Calculated properties

r2SCAN meta-GGA predicts that Ti4CuO2 (space group Cmcm) has a volume of 12.0 Å³/atom. r2SCAN with spin–orbit coupling gives Mg6MnSe8 (space group Fm-3m) a magnetic anisotropy constant of -0.078 MJ/m³ and a magnetic anisotropy energy of -0.16 meV per magnetic atom. r2SCAN meta-GGA predicts that MoMn2GeN (space group P4/mmm) has an interband ε2 (3 eV) of 13 and an interband ε2 (5 eV) of 11. r2SCAN meta-GGA predicts that NiCu4 (space group R-3m) has a states at the Fermi level of 0.40 per eV per atom. GW (G0W0 from HSE06) predicts that CaAgBi (space group P63mc) has a quasiparticle weight at valence top of 0.73 and a quasiparticle weight at conduction bottom of 0.72. r2SCAN meta-GGA gives Li2Y2Ge3 (space group Cmcm) a mean interband ε2 from 800 to 2500 nm of 21. r2SCAN meta-GGA gives YCuS2 (space group P212121) (at 300 kelvin) a lattice thermal conductivity within one 100 nm grain (a) of 0.90 W/(m K), a lattice thermal conductivity within one 100 nm grain (b) of 0.83 W/(m K) and a lattice thermal conductivity within one 100 nm grain (c) of 0.93 W/(m K). r2SCAN meta-GGA predicts that Ca2N2Se (space group P-1) has a bulk over shear modulus of 1.80, a longitudinal sound speed of 5.54 km/s, a transverse sound speed of 3.13 km/s, a mean sound speed of 3.48 km/s, a Debye temperature of 392 K and a minimum lattice thermal conductivity of 0.94 W/(m K).